{"compound": "monoclinic B2 Pd8 Sb1", "space_group": "C2/m", "method": "r2SCAN", "worst-axis ρ_0λ [×10⁻¹⁶ Ω m²]": 18.2}
{"compound": "orthorhombic bismuth vanadate", "system": "N dopant on an O site, 8d site (0.15, 0.31, 0.04)", "method": "r²SCAN with HSE06 band edges", "unpaired electron number in the q = +3 state": 0.00, "unpaired electron number in the q = +2 state": 1, "unpaired electron number in the q = +1 state": 0.00, "unpaired electron number in the q = -1 state": 0.00}
{"compound": "orthorhombic Au1 B1 Se2", "space_group": "Pna21", "method": "HSE06", "static dielectric constant": 9.9}
{"compound": "MgSc5Se6", "space_group": "C2/m", "method": "r2SCAN", "shortest Mg–Se bond length [Å]": 2.67, "shortest Sc–Se bond length [Å]": 2.72}
{"compound": "orthorhombic Ca1 Ge1 Sn1", "space_group": "Cmcm", "method": "r2SCAN", "DOS(E_F) [per eV per atom]": 0.41}
{"compound": "orthorhombic Mg5 S1 Se4", "space_group": "Immm", "system": "CB electrons", "method": "HSE06 + spin-orbit coupling", "peak thermoelectric power factor per relaxation time at 300 K [×10¹⁰ W/(m K² s)]": 7.1, "peak thermoelectric power factor per relaxation time at 600 K [×10¹⁰ W/(m K² s)]": 18}
{"compound": "TeSe2", "space_group": "R-3m", "method": "HSE06 + spin-orbit coupling", "undoped a-axis Seebeck coefficient at 300 K [μV K⁻¹]": -312, "undoped a-axis Seebeck coefficient at 600 K [μV K⁻¹]": -106, "undoped a-axis Seebeck coefficient at 900 K [μV K⁻¹]": -56, "Seebeck coefficient S_c of the undoped material at 600 K [μV K⁻¹]": -5, "Seebeck coefficient S_c of the undoped material at 900 K [μV K⁻¹]": 58}
{"compound": "tetragonal Fe4 Mn3", "space_group": "I4/mmm", "method": "r2SCAN", "unit cell dimension a [Å]": 2.808, "lattice constant c [Å]": 20.15, "ρ [g/cm^3]": 8.114, "mean nearest-neighbour (NN) spacing [Å]": 2.434, "min. internuclear distance [Å]": 2.379}
{"compound": "monoclinic Ba1 Cl6 Ru1", "space_group": "C2/c", "method": "HSE06", "calculated minimum vertical gap between the valence and conduction bands [eV]": 1.95}
{"compound": "vertical In2Se3-oct/PbFI heterostructure of monolayers", "method": "HSE06 with r²SCAN's spin-orbit shift", "calculated energy gap of PbFI [eV]": 2.77, "calculated energy gap of In2Se3-oct [eV]": 1.50}
{"compound": "rhombohedral B6 Ca1 O18 Sr6 Zr1", "space_group": "R-3", "system": "Li dopant on a Ca site, in the growth limit that most favours this defect", "method": "r²SCAN with HSE06 band edges", "remark": "further charges may be stable", "formation energy E_f of the defect with charge +2 for a Fermi level at the top of the valence band [eV]": 1.96, "formation energy E_f of the defect with charge +1 for a Fermi level at the top of the valence band [eV]": 1.72, "formation energy E_f of the defect with charge 0 for a Fermi level at the top of the valence band [eV]": 2.70, "formation energy E_f of the defect with charge -1 for a Fermi level at the top of the valence band [eV]": 3.52}
{"compound": "monoclinic Co2 Cu3 Ni3", "space_group": "Pm", "method": "rVV10", "remark": "doubtful: it includes the strain energy of another functional's geometry", "E_f [eV atom⁻¹]": 0.10}
{"compound": "a-ZrO2–crystalline YZrN2 interface, interfacial oxygen 7 nm⁻²", "method": "r2SCAN", "remark": "a learned potential made the glass", "Φ_m,vac (separated metal slab) [eV]": 3.728}
{"compound": "tetragonal In3 La12 Sn1", "space_group": "P4/mmm", "method": "r2SCAN", "shear modulus μ [GPa]": 23.0, "elastic modulus (E) [GPa]": 57.3, "Poisson coefficient": 0.24, "ρ [g/cm^3]": 6.77, "B [GPa]": 37.3, "universal elastic anisotropy index": 0.25}
{"compound": "C6H12CaMnO12", "space_group": "C2/c", "method": "r²SCAN+U+rVV10 shifted to the HSE06 gap", "threshold energy for direct absorption of 1 per micrometer [eV]": 6.26, "calculated absorption threshold measured from the band-gap energy [eV]": 1.77, "threshold energy for direct absorption of 10 per micrometer [eV]": 7.01, "linear absorption coefficient (direct transitions, 589 nm) [per μm]": 0.00, "ideal solar conversion efficiency of a 0.5 micron thick PV cell without phonon-assisted absorption [%]": 0.0}
{"compound": "monoclinic scandium(III) telluride", "space_group": "C2/m", "system": "at 600 kelvin", "method": "r²SCAN+rVV10", "lattice component of thermal conductivity (κ_l) [W/m-K]": 1.9, "k_L (no isotope scattering) [W/m-K]": 1.9, "lattice contribution to the thermal conductivity with 100 nm grains [W/m-K]": 1.4, "thermal diffusivity of the lattice [mm²/s]": 1.4, "isochoric heat capacity Cv [MJ/(m³ K)]": 1.38, "anharmonic phonon line width in % of frequency (heat-capacity-weighted average)": 3.6}